First-principles data

According to r²SCAN+D4, calcite-type VBO$_{3}$ has a conventional cell volume (hexagonal axes, 30 atoms) of 266.4 Å³. According to r2SCAN, Ga (Im$\bar{3}$m, No. 229) has a conventional cell volume (2 atoms) of 36.20 Å³ and a volume per atom of 18.10 Å³. According to r2SCAN, MoReB$_{4}$ (Cm, No. 8) has a conventional cell volume of 108.2 Å³ and a number of atoms in the cell of 12. According to LDA, cubic HgF$_{2}$ has a conventional cell volume of 162.1 Å³, a number of formula units Z of 4 and a volume per atom of 13.50 Å³. According to r2SCAN, Na$_{3}$As (Fm$\bar{3}$m, No. 225) has a conventional cell volume of 354.1 Å³ and a number of formula units Z of 4. At the PBE+D3 level, Ba3Zn3P2TeO14 (P321) shows a conventional cell volume (Z = 1) of 345.7 Å³. At the r²SCAN+rVV10 level, Cd$_{4}$Se$_{3}$S (I$\bar{4}$2m, No. 121) shows a conventional cell volume of 440.2 Å³, a number of formula units Z of 2 and a volume per atom of 27.51 Å³. At the PET-MAD-S 1.6+D3(BJ) (machine-learned potential) level, SnCs$_{2}$F$_{6}$ (Fm$\bar{3}$m, No. 225) shows a conventional cell volume of 749.6 Å³, a number of formula units Z of 4 and a volume per atom of 20.82 Å³. According to Stillinger-Weber (force field), Cd$_{5}$ZnTe$_{6}$ (P31m, No. 157) has a conventional cell volume (Z = 1) of 395.8 Å³. According to r²SCAN+rVV10, NpPdBa$_{2}$S$_{6}$ (C2/m, No. 12) has a conventional cell volume (Z = 4) of 980.0 Å³. At the PET-OMAD-S (machine-learned potential) level, AlInSi2O7 (C2) shows a conventional cell volume (Z = 2) of 236.4 Å³. According to PBEsol, HfSiC$_{2}$ (P3m1, No. 156) has a conventional cell volume of 259.6 Å³ and a number of atoms in the cell of 20. At the r²SCAN+D3(BJ) level, SbAsTe$_{3}$ (C2/m, No. 12) shows a conventional cell volume (Z = 4) of 613.4 Å³. According to r²SCAN+U, wolframite-type MnMoO4 (P2/c) has a conventional cell volume (Z = 2) of 137.3 Å³. According to PBEsol, Ga$_{4}$InAgTe$_{4}$Se$_{4}$ (P$\bar{4}$2m, No. 111) has a conventional cell volume of 387.9 Å³ and a number of formula units Z of 1. At the PBEsol level, InSc$_{2}$N (P6$_{3}$/mmc, No. 194) shows a conventional cell volume of 133.8 Å³ and a number of formula units Z of 2. At the r2SCAN level, RaRuF6 (R-3m) shows a conventional cell volume (hexagonal axes, 24 atoms) of 369.6 Å³. At the PET-OMAD-S (machine-learned potential) level, ordered HgTe$_{0.5}$S$_{0.5}$ (P4/mmm, No. 123) shows a conventional cell volume (4 atoms) of 95.67 Å³ and a volume per atom of 23.92 Å³. At the GFN1-xTB (tight binding) level, GaAl5As5P (Pmm2) shows a conventional cell volume (12 atoms) of 262.9 Å³ and a volume per atom of 21.91 Å³. At the r2SCAN level, 8H-ZnS shows a conventional cell volume (Z = 8) of 313.1 Å³ and a volume per atom of 19.57 Å³. According to r²SCAN+rVV10, ScZrGe2 (I41md) has a conventional cell volume of 300.2 Å³ and a number of atoms in the cell of 16. According to PET-OMAD-S (machine-learned potential), PtSi$_{3}$C$_{3}$Sn (Pm, No. 6) has a conventional cell volume of 108.3 Å³ and a number of formula units Z of 1. According to rVV10, PtTiSe$_{3}$Te (P3m1, No. 156) has a conventional cell volume of 143.0 Å³, a number of atoms in the cell of 6 and a volume per atom of 23.83 Å³. At the SevenNet-l3i5 (machine-learned potential) level, Al$_{2}$Si$_{2}$S$_{5}$O (Cm, No. 8) shows a conventional cell volume of 357.3 Å³ and a number of atoms in the cell of 20. At the r2SCAN level, Pb$_{2}$Ge (Fm$\bar{3}$m, No. 225) shows a conventional cell volume (Z = 4) of 366.0 Å³. At the r²SCAN+rVV10 level, PbNa$_{2}$Cs$_{6}$ (Fm$\bar{3}$m, No. 225) shows a conventional cell volume of 2941 Å³ and a number of formula units Z of 4. According to SOGGA, Cd$_{5}$PbTe$_{6}$ (R3, No. 146) has a conventional cell volume (hexagonal axes) of 1273 Å³ and a number of atoms in the cell of 36. According to MACE-MPA-0 (machine-learned potential), Zn$_{2}$SbTe (Amm2, No. 38) has a conventional cell volume of 190.8 Å³, a number of atoms in the cell of 8 and a volume per atom of 23.86 Å³. According to HSE06, Lu3Ga2Al2N7 (R3m) has a conventional cell volume (hexagonal axes) of 452.7 Å³, a number of atoms in the cell of 42 and a volume per atom of 10.78 Å³. According to r²SCAN+rVV10, Al$_{2}$Pb$_{3}$O$_{5}$Cl$_{2}$ (I2$_{1}$3, No. 199) has a conventional cell volume (48 atoms) of 842.4 Å³ and a volume per atom of 17.55 Å³. According to r2SCAN, PdIrV$_{2}$ (Pmmn, No. 59) has a conventional cell volume of 112.0 Å³, a number of atoms in the cell of 8 and a volume per atom of 14.00 Å³. According to PET-OMat-S (machine-learned potential), BeMg2O3 (Imm2) has a conventional cell volume of 124.2 Å³ and a number of atoms in the cell of 12.